Simulation summary

Al<sub>3</sub>CuNi<sub>2</sub> [P-3m1] was studied in DFT-PBEsol, where its volume of the unit cell (Z = 1) equals 72.29 Å³ and its volume per atom equals 12.05 Å³.

CuSiO<sub>3</sub>·H<sub>2</sub>O dioptase was studied in r²SCAN0, where its volume of the unit cell (hexagonal axes, 144 atoms) equals 1410 Å³ and its volume per atom equals 9.790 Å³.

TlSbCl<sub>6</sub> [C2/m] was studied in DFT-r2SCAN, where its volume of the unit cell (Z = 2) equals 506.0 Å³.

Ga<sub>2</sub>PdLi [Fm-3m] was studied in DFT (LDA), where its volume of the unit cell (16 atoms) equals 217.6 Å³ and its volume per atom equals 13.60 Å³.

Within DFT-r2SCAN, InNi<sub>4</sub>Lu [F-43m] is found to have a volume of the unit cell of 331.6 Å³, a number of atoms in the cell of 24 and a volume per atom of 13.82 Å³.

Ga<sub>3</sub>Cr<sub>2</sub>V<sub>4</sub>N<sub>3</sub> [C2/c] was studied in DFT-r2SCAN, where its volume of the unit cell (48 atoms) equals 559.7 Å³.

V<sub>2</sub>N [Pnnm] was studied in HSEsol, where its volume of the unit cell (6 atoms) equals 59.16 Å³.

Y<sub>2</sub>SrO<sub>4</sub> [Cmcm] was studied in DFT-PBEsol, where its volume of the unit cell equals 408.6 Å³ and its number of atoms in the cell equals 28.